{"compound": "Li4TiAl2", "space_group": "I4/mmm", "method": "PBEsol with the coupling to phonons", "γ [mJ/(mol K²)]": 11.21}
{"compound": "Ni6GaTe2", "space_group": "I4mm", "method": "PBEsol with the coupling to phonons", "γ [mJ/(mol K²)]": 13.11}
{"compound": "MgHfBi", "space_group": "I4/mmm, No. 139", "method": "PBEsol with the coupling to phonons", "γ [mJ/(mol K²)]": 2.60}
{"compound": "LiIrBe2", "space_group": "Fm-3m", "method": "PBEsol with the coupling to phonons", "γ [mJ/(mol K²)]": 3.33}
{"compound": "Ca2Ru3CuGe4", "space_group": "P-4m2, No. 115", "method": "PBEsol with the coupling to phonons", "γ [mJ/(mol K²)]": 20.96}
{"compound": "BaAu", "space_group": "Fm-3m", "method": "PBEsol with the coupling to phonons", "γ [mJ/(mol K²)]": 3.65}
{"compound": "LaThBe4C4", "space_group": "P4/mmm, No. 123", "method": "PBEsol with the coupling to phonons", "γ [mJ/(mol K²)]": 13.48}
{"compound": "BaCuS4", "space_group": "P4/m, No. 83", "method": "PBEsol with the coupling to phonons", "γ [mJ/(mol K²)]": 3.58}
{"compound": "SrLa4Cd2", "space_group": "I4/mmm, No. 139", "method": "PBEsol with the coupling to phonons", "γ [mJ/(mol K²)]": 36.73}
{"compound": "AuSb", "space_group": "Fm-3m, No. 225", "method": "PBEsol with the coupling to phonons", "γ [mJ/(mol K²)]": 4.00}
{"compound": "CaZnB2", "space_group": "R3m, No. 160", "method": "PBEsol with the coupling to phonons", "γ [mJ/(mol K²)]": 5.34}
{"compound": "YRuAsO", "space_group": "P4/nmm, No. 129", "method": "PBEsol with the coupling to phonons", "γ [mJ/(mol K²)]": 2.75}
{"compound": "YZr2As3", "space_group": "P-3m1, No. 164", "method": "PBEsol with the coupling to phonons", "γ [mJ/(mol K²)]": 6.59}
{"compound": "ScO", "space_group": "Fm-3m", "method": "PBEsol with the coupling to phonons", "γ [mJ/(mol K²)]": 4.19}
{"compound": "Ti2RhB2", "space_group": "Cmmm, No. 65", "method": "PBEsol with the coupling to phonons", "γ [mJ/(mol K²)]": 9.30}
{"compound": "Ba3Ag2", "space_group": "I4/mmm, No. 139", "method": "PBEsol with the coupling to phonons", "γ [mJ/(mol K²)]": 18.66}
{"compound": "Ti3N2H", "space_group": "R3m, No. 160", "method": "PBEsol with the coupling to phonons", "γ [mJ/(mol K²)]": 7.92}
{"compound": "Lu2ScIr3", "space_group": "P-3m1, No. 164", "method": "PBEsol with the coupling to phonons", "γ [mJ/(mol K²)]": 4.98}
{"compound": "AcTh2", "space_group": "I4/mmm, No. 139", "method": "PBEsol with the coupling to phonons", "γ [mJ/(mol K²)]": 24.94}
{"compound": "Th3C2N", "space_group": "P-3m1", "method": "PBEsol with the coupling to phonons", "γ [mJ/(mol K²)]": 11.23}
{"compound": "Ti2CN", "space_group": "R-3m", "method": "PBEsol with the coupling to phonons", "γ [mJ/(mol K²)]": 4.40}
{"compound": "MnP-type WP", "space_group": "Pnma, No. 62", "method": "PBEsol with the coupling to phonons", "γ [mJ/(mol K²)]": 2.71}
{"compound": "AuSnAs", "space_group": "P213, No. 198", "method": "PBEsol with the coupling to phonons", "γ [mJ/(mol K²)]": 2.77}
{"compound": "Th2Al", "space_group": "I4/mcm, No. 140", "method": "PBEsol with the coupling to phonons", "γ [mJ/(mol K²)]": 11.36}
{"compound": "Pt5SnGe", "space_group": "P4/mmm, No. 123", "method": "PBEsol with the coupling to phonons", "γ [mJ/(mol K²)]": 2.44}
{"compound": "ZrW2", "space_group": "Fd-3m, No. 227", "method": "PBEsol with the coupling to phonons", "γ [mJ/(mol K²)]": 3.76}
{"compound": "Y2PtZn", "space_group": "Fm-3m, No. 225", "method": "PBEsol with the coupling to phonons", "γ [mJ/(mol K²)]": 5.78}
{"compound": "RuCu2Be3", "space_group": "P-3m1", "method": "PBEsol with the coupling to phonons", "γ [mJ/(mol K²)]": 8.64}
{"compound": "Zr2TiTc2", "space_group": "I4/mmm, No. 139", "method": "PBEsol with the coupling to phonons", "γ [mJ/(mol K²)]": 24.96}
{"compound": "LaAc3Ni2Pd2", "space_group": "Pmm2", "method": "PBEsol with the coupling to phonons", "γ [mJ/(mol K²)]": 20.54}
{"compound": "HfSiTe", "space_group": "P4/nmm, No. 129", "method": "PBEsol with the coupling to phonons", "γ [mJ/(mol K²)]": 1.61}
{"compound": "Mo2NH", "space_group": "R-3m, No. 166", "method": "PBEsol with the coupling to phonons", "γ [mJ/(mol K²)]": 6.94}